DFT (LDA) gives CdHgTe2 (R3m) a unit-cell volume (hexagonal axes) of 404.9 Å³ and a number of formula units Z of 3. DFT (r2SCAN) gives LiAg40Au15 (P1) a unit-cell volume of 970.5 Å³ and a number of atoms in the cell of 56. DFT-PBEsol gives K5AuO2S (P4/mmm) a unit-cell volume of 243.1 Å³, a number of formula units Z of 1 and a volume per atom of 27.01 Å³. DFT (LDA) predicts that FeS (P4/nmm) has a unit-cell volume (Z = 2) of 60.54 Å³ and a volume per atom of 15.14 Å³.